DFT results

formula; symmetry; system; theory; remark; E(0/-) - E_VBM [eV]; E_CBM - E(0/-) [eV]
α-ZrI2; -; vacancy on the zirconium sublattice (VZr), site 2e at 0.69 0.25 0.0; r2SCAN+rVV10 with HSE06 band edges; further charges may be stable; 0.56; 0.09
beta-GaS; P63/mmc; As on S's site; DD-RSH-CAM; further charges may be stable; 0.87; 1.82